{"compound": "LaMn2Ni3", "space_group": "P6/mmm", "method": "MACE-MPA-0 (machine-learned potential)", "cell volume V (6 atoms) [Å³]": 93.23, "volume per atom [Å³]": 15.54}